{"compound": "WNi9Si2", "space_group": "P4/mmm", "method": "r2SCAN", "average QTAIM atomic volume of W [Å3]": 13.1, "average QTAIM atomic volume of Ni [Å3]": 10.5, "average QTAIM atomic volume of Si [Å3]": 11.2}
{"compound": "Hf2Nb2C3", "space_group": "C2/m", "method": "r2SCAN", "elongation of the Wulff shape": 1.03, "ECS flatness": 1.05, "area fraction of the dominant facet family in the Wulff shape [%]": 61, "average surface energy of the equilibrium crystal shape [J/m²]": 2.192, "ΔE_f (5 nm particle) [eV atom⁻¹]": -0.592, "Wulff crystal sphericity": 0.84}
{"compound": "ZrRh4Zn2Sn", "space_group": "P4/mmm", "method": "r2SCAN", "V_zz at the Zr nucleus [×10²¹ V/m²]": 1.50, "electric field gradient asymmetry η at the zirconium nucleus": 0.00, "Zr quadrupolar coupling magnitude [MHz]": 6.39, "highest-frequency Zr NQR line [MHz]": 1.92, "V_zz at the Rh nucleus [×10²¹ V/m²]": -3.55, "electric field gradient asymmetry η at the rhodium nucleus": 0.07}
{"compound": "cubic Sc2O3", "space_group": "Ia-3", "system": "Al on Sc's site next to Al on Sc's site", "method": "r2SCAN", "(0/+1) CTL above the VBM [eV]": 0.20, "(-1/0) CTL above the VBM [eV]": 4.67}
{"compound": "non-crystalline Ti0.61La0.39O1.805", "method": "r²SCAN+rVV10", "remark": "a learned potential made the glass", "harmonic heat capacity at 500 K [kJ/(kg K)]": 0.559, "harmonic heat capacity at 600 K [kJ/(kg K)]": 0.577}
{"compound": "non-crystalline Zr0.64Si0.36O2", "method": "r2SCAN", "remark": "a learned potential made the glass", "static relative permittivity": 14.267}
{"compound": "InGaAlN3", "space_group": "P3m1", "method": "PBEsol", "remark": "doubtful", "hole conductivity effective mass (directional harmonic mean) [m_0]": 0.386}
{"compound": "In4B6O15", "space_group": "R3", "method": "r2SCAN", "pressure derivative of the band gap [meV/GPa]": 77.5, "calculated band gap volume deformation potential [eV]": -4.84, "bulk modulus of elasticity [GPa]": 62.4}